DFT results

Compound & Symmetry & Case & Functional & Remark & Result \\
\hline
Ba3BiFe2O8 & P-3m1 & - & HSE06 & - & sizes of the largest moments within atomic spheres (Fe) 3.59 μB; sizes of the largest moments within atomic spheres (O) 0.22 μB \\
AgPdF4 & C2/m & - & r²SCAN and HSE06 & - & static dielectric constant 6.6 \\
Cs2NaNiF6 & C2/m & - & r²SCAN+U & - & electron density of states mass 5.8 m_e; effective density of conduction states at 300 K 3.5e+20 per cm³; distance to the next conduction band of its spin 0.18 eV; distance to the conduction bottom of the other spin 1.44 eV; hole density of states mass 15 m_e; effective density of valence states at 300 K 1.5e+21 per cm³ \\
RbLi2Au2Sb2 & R-3m & - & r²SCAN+rVV10 & - & field gradient's asymmetry (Sb) 0.00; quadrupole coupling size (Sb) 346 MHz; highest NQR line (Sb) 104 MHz \\
Hg4MgZnSeTe5 & Cm & - & SevenNet-l3i5 (machine-learned potential) & - & volume 34.2 Å³ per atom \\
tetragonal HfO2(100)/cubic Dy2O3(110) interface & - & - & r²SCAN+rVV10 & - & work of separation 3.31 J/m²; shortest distance across 2.08 Å; interface dipole 1.17 eV \\
TlZn3GaO6 & R3m & - & r²SCAN & - & volume 12.1 Å³ per atom \\
ReO3/CdSe(0001) & - & - & r²SCAN with HSE06 band edges & this method failed its lab check & electron barrier 0.41 eV; hole barrier 1.00 eV \\
Sn6Si3Ge & R3m & - & HSE06 & - & computed band gap 0.16 eV \\
CaBiSe2F & P4/nmm & - & r²SCAN+rVV10 & - & hole mass (in the ab plane) 0.13 m_e \\
Sr2Rh2Cu15 & R-3m & - & r²SCAN & - & permittivity at 633 nm (ε1) -7.6; permittivity at 633 nm (ε2) 19 \\
ZrMnAu4 & P4/mmm & - & r²SCAN & - & bulk modulus 143 GPa \\
Ba2Mg6ZnIn & R-3m & - & r²SCAN & - & bulk modulus 30 GPa \\
Lu2Ni2Al & Immm & - & r²SCAN & metallic, and in good metals electrons carry most of the heat & bulk over shear modulus 2.34; longitudinal sound speed 4.23 km/s; transverse sound speed 2.21 km/s; mean sound speed 2.47 km/s; Debye temperature 283 K; minimum lattice thermal conductivity 0.71 W/(m K) \\
TiAs2 & Pnnm & - & r²SCAN & - & resistivity rise at 300 K 0.38 % per K; resistivity at 77 K 11 μΩ cm; resistivity of 8nm wire along best of three axes at 300 K 95 μΩ cm; current weighted mean free path at 300 K 7.8 nm; Drude lifetime at 300 K 21 fs; electronic thermal conductivity by Wiedemann Franz at 300 K 8.6 W/(m K) \\
CeLu2MgN4 & Cmmm & (100) surface & r²SCAN & - & surface energy 1.01 J/m² \\